Simulation summary

| formula | symmetry | functional | result |
|---|---|---|---|
| Pd3Au2SnAs2 | Cm, No. 8 | DFT-HSE06 | unit cell volume (16 atoms) 283.2 Å³ |
| In2Ga3N5 | I-4m2 | AM05 | cell volume V 257.9 Å³; number of atoms in the cell 20 |
| CAl4Cl6O | R3m | SevenNet-0+D3(BJ) (machine-learned potential) | unit-cell volume (hexagonal axes, Z = 3) 913.7 Å³ |
| SnGe3S8 | C2/m, No. 12 | HSE06+D3(BJ) | cell volume V 468.0 Å³; number of formula units Z 2; volume per atom 19.50 Å³ |
| SrCaMg(BO3)2 | Cm | DFT-HSE06 | unit cell volume (22 atoms) 239.8 Å³; volume per atom 10.90 Å³ |
| Fe3Co2Pd7 | P-4m2, No. 115 | MACE-MPA-0 (machine-learned potential) | cell volume V (12 atoms) 169.3 Å³ |
| Ba3Ir2Ga2 | C2/m, No. 12 | DFT-r2SCAN | unit cell volume 817.9 Å³; number of formula units Z 4 |
| KMgBiBr6 | P312, No. 149 | DFT-r2SCAN | volume of the unit cell 319.0 Å³; number of formula units Z 1; volume per atom 35.44 Å³ |
| La2PtGe | Amm2, No. 38 | DFT-r2SCAN | unit cell volume 211.8 Å³; number of formula units Z 2 |
| HgPbSe2 | P3m1, No. 156 | DFT-PBEsol | conventional cell volume 133.3 Å³; number of formula units Z 1; volume per atom 33.32 Å³ |
| LuDyFe4 | F-43m | MACE-MPA-0 (machine-learned potential) | unit cell volume 379.1 Å³; number of formula units Z 4; volume per atom 15.79 Å³ |
| RbO | F-43m, No. 216 | DFT-r2SCAN | cell volume V (8 atoms) 249.6 Å³; volume per atom 31.20 Å³ |
| SrTa2O6 | Pbam, No. 55 | DFT-HSE06 | unit-cell volume (Z = 2) 241.1 Å³ |
| HfGeSi2O8 | Immm, No. 71 | DFT (LDA) | cell volume (Z = 2) 222.4 Å³ |
| cubic AlP | - | DFT-PBE | volume of the conventional unit cell (8 atoms) 169.1 Å³ |
| CoMn3MoN5 | P63mc, No. 186 | DFT-r2SCAN | unit cell volume (20 atoms) 184.0 Å³ |